Simulation summary

Task: estimate the r²SCAN+D4 result for Ac4Ir2Cl (actinium iridium chloride) in R-3m, rhombohedral.
Answer: total magnetic moment per formula unit 0.00 μB

Q: What does r2SCAN give for the Sc-Fe-Zn-Ga compound ScFeZnGa4 in P4/mmm, tetragonal?
A: The total moment μ_tot is 0.00 μB per formula unit.

Q: What does HSE06 give for Tl(NO3)3 in R-3c?
A: The magnetic moment is 0.00 μB per formula unit.

Task: estimate the r²SCAN+U result for CoSr2Si2O7 in C2/c, monoclinic.
Answer: total spin moment 0.00 μB/formula unit

Task: estimate the PBE result for FeCoBeSi (iron cobalt beryllium silicide) in P4/nmm, tetragonal.
Answer: magnetic moment 0.27 μB per formula unit

Task: estimate the MGGAC result for the Co-Ag-Ni-Al compound CoAg2NiAl4 in Pmmm, orthorhombic (remark: another spin order may be lower).
Answer: net moment 0.97 μB/formula unit

Task: estimate the r²SCAN+rVV10 result for RbNdMo2O8 (rubidium neodymium molybdenum oxide) in Pbcn, orthorhombic (remark: 4f moments left out).
Answer: total moment μ_tot 0.00 μB per formula unit

Task: estimate the r²SCAN+rVV10 result for Ga3Br5 (gallium bromide) in Cmcm, orthorhombic.
Answer: total spin moment 0.00 μB/formula unit